Ta2W2C3 (space group R-3m, No. 166)
functional: r2SCAN meta-GGA
cell volume V (hexagonal axes): 247.0 Å³
number of formula units Z: 3
volume per atom: 11.76 Å³

TaNbW2S8 (space group Cmm2, No. 35)
functional: PET-MAD-S 1.6 (machine-learned potential)
cell volume V: 464.6 Å³
number of formula units Z: 2
volume per atom: 19.36 Å³

Heusler ScPd2Sn (space group Fm-3m)
functional: DFT (PBEsol)
cell volume V: 274.1 Å³
number of atoms in the cell: 16

CaCoNi2Ga4 (space group R-3m)
functional: r2SCAN meta-GGA
cell volume V (hexagonal axes, 24 atoms): 374.2 Å³
volume per atom: 15.59 Å³

ZnNiH3 (space group Pm-3m, No. 221)
functional: DFT-LDA
cell volume V (Z = 1): 34.06 Å³

CoFeNi (space group P3m1)
functional: EAM (force field)
cell volume V (Z = 1): 33.51 Å³

Rb3Ac2AuS4 (space group R-3m, No. 166)
functional: r2SCAN meta-GGA
cell volume V (hexagonal axes, Z = 3): 1030 Å³

SrCa5O6 (space group P-3m1, No. 164)
functional: r2SCAN meta-GGA
cell volume V (12 atoms): 171.6 Å³
volume per atom: 14.30 Å³

Rb2AgYF6 (space group Fm-3m, No. 225)
functional: DFT (PBEsol)
cell volume V (40 atoms): 744.2 Å³

Mg2CrWO6 (space group P1)
functional: r2SCAN+U
cell volume V (10 atoms): 103.5 Å³

H2CdF4 (space group C2/m, No. 12)
functional: rev-vdW-DF2
cell volume V: 152.3 Å³
number of formula units Z: 2

AgAu4Sn (space group P-6m2)
functional: DFT (PBE)
cell volume V: 115.0 Å³
number of formula units Z: 1
volume per atom: 19.17 Å³

Gd2MnIr4As3 (space group P-4m2, No. 115)
functional: MACE-MPA-0 (machine-learned potential)
cell volume V (10 atoms): 179.6 Å³

Ba6La2Al4O15 (space group Cmc21)
functional: r2SCAN meta-GGA
cell volume V: 1671 Å³
number of atoms in the cell: 108

Ta4CoP (space group P4/mcc, No. 124)
functional: r2SCAN meta-GGA
cell volume V (12 atoms): 185.4 Å³

γ-MgH2
functional: HSE06 hybrid DFT
cell volume V: 118.7 Å³
number of atoms in the cell: 12
volume per atom: 9.890 Å³

Mg4Nb2O9 (space group P-3c1, No. 165)
functional: HSE06 hybrid DFT
cell volume V: 321.6 Å³
number of atoms in the cell: 30

Ni2GeO4 (space group Pnma, No. 62)
functional: r2SCAN+U
cell volume V: 298.8 Å³
number of atoms in the cell: 28
volume per atom: 10.67 Å³

Sn2Ge3 (space group R-3m)
functional: PET-OMat-S (machine-learned potential)
cell volume V (hexagonal axes, 30 atoms): 865.0 Å³

Al4NAs3 (space group Amm2, No. 38)
functional: r2SCAN+D4
cell volume V: 303.4 Å³
number of formula units Z: 2

AgCu2In (space group P3m1)
functional: DFT (PBEsol)
cell volume V: 62.91 Å³
number of formula units Z: 1

HfMo2N3 (space group P-3m1, No. 164)
functional: PET-OMat-S (machine-learned potential)
cell volume V: 128.1 Å³
number of atoms in the cell: 12

C17H13ClN2O (space group P-1, No. 2)
functional: r2SCAN+rVV10
cell volume V (Z = 2): 706.5 Å³

Sc6Ag5Sn (space group Immm, No. 71)
functional: r2SCAN meta-GGA
cell volume V (24 atoms): 489.4 Å³